Computed values

Compound & Space group & System & Functional & Remark & Result \\
\hline
NbCl5 & C2/m & - & r2SCAN+rVV10 & - & total magnetic moment per atom 0.00 μ_B/atom \\
ZnCrN2 & Pna21 & - & r2SCAN+SOC & - & magnetocrystalline anisotropy energy per unit volume 0.036 MJ/m³; magnetocrystalline anisotropy (MCA) 0.010 meV per magnetic atom; spin magnetization 0.52 T \\
monoclinic Mn3Ba2O8 & C2/m & - & r2SCAN+U & - & average Bader volume of Ba 24.7 Å³; average Bader volume of Mn 7.0 Å³; average Bader volume of O 13.3 Å³ \\
tetragonal WNb3Ta4 & P4/mmm & - & PET-MAD-S 1.6 (machine-learned potential) & - & stiffness matrix element C44 36.66 GPa; Voigt-Reuss-Hill Poisson ratio ν_VRH 0.383; vL (polycrystal) 3.589 km/s; vt (polycrystal) 1.563 km/s; Debye temperature derived from elastic moduli 201.1 K \\
Ag3Sn & I4/mmm & (100) surface, 4.2 Å film & LDA & doubtful: the k-mesh, or the interpolation on it, may be too coarse & electronic density of states near the Fermi level (within about 0.2 eV) 0.484 states/eV per atom \\
monoclinic Ti3HfSc2N6 & C2/m & - & r2SCAN & - & orbital-resolved DOS at EF for Sc 3d (eV⁻¹ per Sc atom) 0.23; orbital-resolved DOS at EF for Hf 5d (eV⁻¹ per Hf atom) 0.29; orbital-resolved DOS at EF for Ti 3d (eV⁻¹ per Ti atom) 0.92; orbital-resolved DOS at EF for N 2p (eV⁻¹ per N atom) 0.089 \\
trigonal YLaO3 & P-3m1 & - & r2SCAN & - & lowest optical-branch frequency at the BZ center (negative for an imaginary mode) 71.64 cm-1; mean κ_lat (T = 300 K) 3.223 W/mK; κL perpendicular to c at 300 K 3.246 W/mK; lattice thermal conductivity κL along c at 300 K 3.175 W/mK; lattice thermal conductivity (κxx + κyy + κzz)/3 at 300 K with one isotope per element 3.224 W/mK \\
monoclinic FeMn2I6 & C2/m & - & r2SCAN+U+rVV10 & - & Curie-Weiss temperature θCW -4.0 K \\
triclinic Ti5Cr5La9CaO30 & P1 & - & r2SCAN+U & - & density-of-states mass of conduction electrons 6.7 m_e; effective conduction band density of states (300 K) 4.3e+20 cm⁻³; energy difference from the first conduction band to the next with the same spin 0.04 eV; separation between Ec↑ and Ec↓ 0.03 eV; effective mass (holes) 6.4 m_e; effective hole mass for density of states calculations 5.0 m_e \\
tetragonal ZrGeO4(112) with a monoclinic Y2GeO5(10-1) overlayer & - & - & r2SCAN+rVV10 & - & work of interfacial separation 1.84 J m-2; minimum atom–atom distance between film and substrate 1.78 Å; interface dipole -0.496 eV \\
monoclinic In2LiSr3 & P2/m & - & HSE03 & - & calculated bandgap energy 0.00 eV \\
orthorhombic CrO3 & Ama2 & - & r2SCAN and r2SCAN+rVV10 & signs depend on the cell's orientation & ionic Pockels coefficient r51 -1.00 pm/V; ionic Pockels coefficient r13 0.53 pm/V; ionic Pockels coefficient r42 1.04 pm/V; ionic Pockels coefficient r33 0.25 pm/V; ionic Pockels coefficient r23 0.19 pm/V \\
Ni3P & Cmcm & - & r2SCAN & - & ħω_p 4.11 eV; root mean square (RMS) electron velocity on the Fermi surface 4.21 ×10⁵ m/s; bulk resistivity × electron mean free path 12.6 ×10⁻¹⁶ Ω m²; ωp,min 3.27 eV; maximum Drude plasma frequency 5.07 eV; best-axis ρλ 8.20 ×10⁻¹⁶ Ω m² \\
orthorhombic Au6Cu6Y & Immm & - & r2SCAN & - & average volume per atom 15.6 Å^3/atom \\
monoclinic MnRa2Cl6 & P2_1/c & at 300 K & r2SCAN+U+rVV10 & - & phonon thermal conductivity 0.81 W/mK; κ_lat without phonon-isotope scattering 0.81 W/mK; lattice thermal conductivity κL for 100 nm grains 0.63 W/mK; thermal diffusivity of the lattice 0.59 mm²/s; constant-volume heat capacity 1.37 MJ/(m³ K); anharmonic phonon linewidth as a percentage of phonon frequency (weighted by heat capacity) 4.7 \\
Mg2In2O5 & P63/mmc & - & HSE12s & - & calculated direct gap Eg,dir 3.404 eV; hole conductivity effective mass (directional harmonic mean) 3.046 m_e \\
TaMo3 & Immm & (103) surface & r2SCAN & - & work function φ 3.88 eV \\
tetragonal Pd2CaSi2 & I4/mmm & - & r2SCAN & - & average phonon frequency of the Ca atoms 174 cm-1; average phonon frequency of the Pd atoms 124 cm-1; average phonon frequency of the Si atoms 280 cm-1 \\
Sr3Y3ScTe8 & R-3m & - & r2SCAN+rVV10 & - & DOS at EF 0.35 per eV per atom \\
tetragonal Li2O8IBr & I-4m2 & - & r2SCAN & - & volumetric mass density 3.596 g/cc; avg. NN distance rNN 1.753 Å; unit-cell parameter a 6.065 Å; length of lattice vector c 8.753 Å; average distance from the Li site to its first coordination shell 2.809 Å \\
K4BiH & Cmcm & - & r2SCAN+rVV10 & - & density-of-states mass of conduction electrons 0.70 m_e; effective conduction band density of states (300 K) 1.5e+19 cm⁻³; CB1–CB2 separation 0.16 eV; effective mass (holes) 1.5 m_e; effective hole mass for density of states calculations 2.9 m_e; effective density of states in the valence band at 300 K 1.2e+20 cm⁻³ \\
tetragonal Al4AgNi & P4/mmm & - & r2SCAN+rVV10 & - & electronic density of states near the Fermi level (within about 0.2 eV) 0.347 states/eV per atom \\
rhombohedral Rb2PtI6O18 & R-3 & - & r2SCAN & - & ab-plane hole mass 6.8 m_e; hole effective mass along [001] 7.6 m_e \\
tetragonal Bi2GaAu7 & P-4m2 & - & r2SCAN & - & interband part of Im ε(ω) at a photon energy of 0.5 eV 132; interband part of Im ε(ω) at a photon energy of 0.75 eV 85; interband part of Im ε(ω) at a photon energy of 1 eV 65; interband part of Im ε(ω) at a photon energy of 1.25 eV 45; interband part of Im ε(ω) at a photon energy of 1.5 eV 33; interband part of Im ε(ω) at a photon energy of 2 eV 19 \\
orthorhombic Al2Fe & Fddd & - & r2SCAN & - & c-axis electron effective mass 0.35 m_e; effective mass of electrons along the crystallographic a axis 1.3 m_e; me* along b 1.4 m_e \\
In2SnTe & I-42d & - & HSE06 & - & calculated bandgap energy 0.34 eV \\
monoclinic C4H10N2S4 & P2_1/c & +4.5% shear strain between [010] and [001] & DD-RSH-CAM & - & calculated bandgap energy 2.51 eV \\
orthorhombic IrMnO4 & Cmmm & temperature: 300 & r2SCAN & - & proportion of heat-carrying phonon scattering due to four-phonon interactions in an r2SCAN BTE calculation at 300 K 3.1 %; r2SCAN BTE mean free path Λ50 at 50% thermal conductivity accumulation at 300 K 65.8 nm \\
tetragonal AgSrF4 & I4/mcm & - & r2SCAN & - & lowest optical-branch frequency at the BZ center (negative for an imaginary mode) 77.18 cm-1 \\
tetragonal Ru2CaGe2 & I4/mmm & Si at infinite dilution & r2SCAN & it replaces Ge & E_sol at the solubility limit -0.02 eV; volume change ΔV -2.5 Å³ per solute atom \\
monoclinic HoP5 & P2_1/m & - & r2SCAN & - & elastic stiffness C44 41.4 GPa; elastic stiffness C55 45.9 GPa; elastic stiffness C66 45.7 GPa; elastic stiffness C15 -16.2 GPa; elastic stiffness C25 1.0 GPa; elastic stiffness C35 -14.1 GPa \\
Mg4NiCu & P4/mcc & - & MACE-MPA-0 (machine-learned potential) & - & Voigt–Reuss–Hill shear modulus 22.06 GPa; Hill-averaged Young's modulus 58.21 GPa; stiffness matrix element C11 71.20 GPa; stiffness matrix element C12 53.00 GPa; stiffness matrix element C13 36.93 GPa; stiffness matrix element C33 87.17 GPa \\